Computed values

Within DFT-PBEsol, monoclinic intermetallic La$_2$RuAg (space group P2$_1$/m) is found to have a volume of 25.2 Å³ per atom.